With r²SCAN+rVV10, we obtain for IrIn6Bi2 intermetallic [Amm2] a theoretical electronic band gap E_g with SOC included of 0.00 eV.
Calculations on ScSr2SbO6 [C2/m] with PBE0-1/3 yield a K_0 of 166 GPa.
With r²SCAN, we obtain for Ca2Pd2Sb (calcium palladium antimonide) [C2/c] a R(450 nm) of 46 %, a R(550 nm) of 46 %, a R(633 nm) of 49 % and a R(650 nm) of 49 %.
Calculations on Ba2YInS5 (barium yttrium indium sulfide) [Cmc21] (at 300 kelvin) with r²SCAN+rVV10 yield a cubic force at classical thermal amplitudes (% of harmonic) of 20, a Γ_4ph as a percentage of Γ_total for heat-carrying phonons of 6 and a Wigner coherence term as a percentage of total κ_L of 6.
With r²SCAN, we obtain for the (131) surface of LaIrGe2 (lanthanum iridium germanide) [Cmcm] a vacuum work function of 3.84 eV.
With r²SCAN, we obtain for WRu3 intermetallic [P-6m2] a K_0 of 327 GPa.
Calculations on stannic selenite [R3] with r²SCAN+rVV10 yield a conduction-band effective mass of 1.40 m0.
Calculations on iron-57 Mössbauer spectra of Cr3Fe intermetallic [P2/m] with r²SCAN yield an isomer shift (IS) at the Fe site relative to α-Fe of -0.11 mm/s, a QS(Fe) of -0.09 mm/s, an EFG V_zz (Fe) of -0.52 ×10²¹ V/m², a (V_xx − V_yy)/V_zz at the Fe site of 0.43 and an integrated spin magnetisation in the sphere centred on the iron site of 0.57 Bohr magnetons.
With r²SCAN, we obtain for Ba2CdNpO6 (barium cadmium neptunium oxide) [P21/c] an electron effective mass for density of states calculations of 11 m0, a conduction band effective density of states N_c at 300 K of 9.4e+20 cm^-3, a CB1–CB2 separation within the CBM spin channel of 0.00 eV, a m_h* (DOS) of 35 m0, an effective density of states for holes at T = 300 K of 5.3e+21 cm^-3 and a valence-band separation E_v1 − E_v2 within the VBM spin channel of 0.26 eV.
Calculations on a Nb_Zr center in TiZrCa2Si2O10 [P-1] with r²SCAN with HSE06 band edges (remark: further charges may be stable) yield an E(+/0) - E_VBM of 4.12 eV.
Calculations on Ge(111) with a Ni4B3 overlayer with r²SCAN with HSE06 band edges (remark: this method failed its lab check) yield a Schottky barrier to the conduction band of 0.58 eV and a Schottky barrier to the valence band of 0.07 eV.
Calculations on Mg4AuIn2 [I4/mmm] with r²SCAN yield an electron-phonon coupling strength of 0.34, a relative contribution of the three lowest phonon branches to λ of 25 %, a critical temperature for superconductivity of 0.00 K, an anisotropic superconducting transition temperature of 0.00 K, an electronic specific heat coefficient γ including electron-phonon enhancement of 6.6 mJ/(K² mol of formula units) and a Fermi-level density of states g(E_F) summed over spin of 0.30 per eV per atom.